Simulation summary

Q: What does DFT (r2SCAN) give for Fe5Co4Ga in P63/mmc?
A: The volume of the unit cell is 234.8 Å³ and the number of atoms in the cell is 20.